Cd2MnTe3 (I-4m2), (116) surface
functional: r2SCAN
surface ionization energy: 5.6 eV

AlAsO3 (R-3), (0001) surface
functional: r2SCAN+rVV10
surface ionization energy: 6.0 eV

As2 Ba1 Cd1 Sr1 (Cmc21), (010) facet, 8.7 Å film
functional: r2SCAN
surface ionization energy: 2.7 eV

weberite-type Ag2MgGaF7, (110) facet, top layer a half layer of F, then F and F, from the bulk band edges
functional: HSE06
surface ionization energy: 7.9 eV

Cl2 Pt1 S2 (C2/m), sheet, 2 layers
functional: LDA
surface ionization energy: 6.9 eV

α-GdB3O6, (010) facet, top layer 2 B, then 2 O, from the bulk band edges
functional: HSE06
surface ionization energy: 8.4 eV

F6 H3 Ir1 (Im-3), (100) facet
functional: r2SCAN+rVV10
surface ionization energy: 7.0 eV

Br1 Cs1 F1 (I4/mmm), (101) facet, top layer Cs, then F, from the bulk band edges
functional: r2SCAN+rVV10
surface ionization energy: 5.6 eV